First-principles data

When Ga2O3(01-12) [R-3c] grown on MgSiN2(010) [Pna21] is calculated with r²SCAN+rVV10, the separation work is 3.45 J/m^2, the shortest interfacial contact distance is 1.68 angstrom and the interface dipole potential is 0.736 eV.
We ran r2SCAN on Ca2NH in Fd-3m and found that its electron density-of-states effective mass is 1.7 mₑ, its effective density of states for electrons at T = 300 K is 5.3e+19 cm⁻³, its energy separation between the two lowest conduction bands is 0.82 eV, its mh* is 5.2 mₑ, its m*_DOS,h is 12 mₑ and its effective density of states for holes at T = 300 K is 9.8e+20 cm⁻³.